{"compound": "trigonal S24Sc4Zr9", "space_group": "P-3m1, trigonal", "method": "r²SCAN+rVV10", "volume of the conventional unit cell [Å³]": 836.9, "number of atoms in the cell": 37}
{"compound": "rhombohedral Ge9Sn", "space_group": "R3m, rhombohedral", "method": "PBEsol", "unit cell volume (hexagonal axes) [Å³]": 720.3, "number of atoms in the cell": 30}
{"compound": "SrYbPbH2", "space_group": "I4mm", "method": "r²SCAN", "unit cell volume (10 atoms) [Å³]": 205.5}
{"compound": "Zr2NbN3", "space_group": "Fmmm", "method": "PET-OMat-S (machine-learned potential)", "cell volume (Z = 4) [Å³]": 283.0}
{"compound": "orthorhombic Ag10AuPt", "space_group": "Fmmm, orthorhombic", "method": "PBEsol", "volume of the unit cell [Å³]": 790.8, "number of atoms in the cell": 48, "volume per atom [Å³]": 16.47}
{"compound": "Os2Ni9As", "space_group": "P4/mmm", "method": "r²SCAN", "unit cell volume (Z = 1) [Å³]": 136.3, "volume per atom [Å³]": 11.36}
{"compound": "hexagonal RuSe2Zr6", "space_group": "P-62m, hexagonal", "method": "r²SCAN", "volume of the unit cell (Z = 1) [Å³]": 179.4}
{"compound": "tetragonal As16Mg8SiSn7", "space_group": "I-4, tetragonal", "method": "HSEsol", "volume of the unit cell [Å³]": 1695, "number of formula units Z": 2, "volume per atom [Å³]": 26.49}
{"compound": "orthorhombic AsAu3Sr2", "space_group": "Fmmm, orthorhombic", "method": "r²SCAN", "cell volume [Å³]": 1209, "number of formula units Z": 8, "volume per atom [Å³]": 25.18}
{"compound": "KBaP", "space_group": "Pnma", "method": "r²SCAN+rVV10", "unit cell volume (Z = 4) [Å³]": 390.6}
{"compound": "orthorhombic B3C2Er2", "space_group": "Cmmm, orthorhombic", "method": "SevenNet-0 (machine-learned potential)", "volume of the unit cell (Z = 2) [Å³]": 163.5}
{"compound": "rhombohedral Ba2CaCu2Si2", "space_group": "R-3m, rhombohedral", "method": "rev-vdW-DF2", "unit-cell volume (hexagonal axes, Z = 3) [Å³]": 590.7}
{"compound": "orthorhombic AsGaSn2Y2", "space_group": "Amm2, orthorhombic", "method": "PBE", "cell volume (Z = 2) [Å³]": 290.4}
{"compound": "rhombohedral As3Cd4Na", "space_group": "R-3m, rhombohedral", "method": "r²SCAN", "cell volume (hexagonal axes, 24 atoms) [Å³]": 589.2}
{"compound": "Au2PdSn", "space_group": "R3m", "method": "HSE03", "volume of the conventional unit cell (hexagonal axes) [Å³]": 241.0, "number of formula units Z": 3}
{"compound": "orthorhombic BaGe2La", "space_group": "Cmcm, orthorhombic", "method": "r²SCAN", "unit cell volume [Å³]": 484.0, "number of atoms in the cell": 16}
{"compound": "orthorhombic HfO6Sr2Ti", "space_group": "Amm2, orthorhombic", "method": "MACE-MPA-0 (machine-learned potential)", "volume of the conventional unit cell (20 atoms) [Å³]": 268.7}
{"compound": "PtO2", "space_group": "Pa-3", "method": "r²SCAN", "cell volume (12 atoms) [Å³]": 119.0, "volume per atom [Å³]": 9.920}
{"compound": "tetragonal KLiMgTe2", "space_group": "I-4m2, tetragonal", "method": "r²SCAN+rVV10", "unit cell volume (Z = 2) [Å³]": 303.6, "volume per atom [Å³]": 30.36}
{"compound": "monoclinic B2Cu2O6Zn", "space_group": "P21/c, monoclinic", "method": "r²SCAN+U", "volume of the unit cell (44 atoms) [Å³]": 441.3, "volume per atom [Å³]": 10.03}
{"compound": "SrAl4", "space_group": "I4/mmm", "method": "r²SCAN", "unit cell volume (10 atoms) [Å³]": 221.9, "volume per atom [Å³]": 22.19}
{"compound": "orthorhombic GaSb2Sc", "space_group": "Cmcm, orthorhombic", "method": "r²SCAN+rVV10", "unit-cell volume (Z = 4) [Å³]": 388.6}
{"compound": "FeVSbO6", "space_group": "P42nm", "method": "r²SCAN+U", "cell volume (Z = 2) [Å³]": 191.5}
{"compound": "tetragonal Br2ITl3", "space_group": "P4/mmm, tetragonal", "method": "r²SCAN+rVV10", "unit-cell volume (6 atoms) [Å³]": 196.0, "volume per atom [Å³]": 32.66}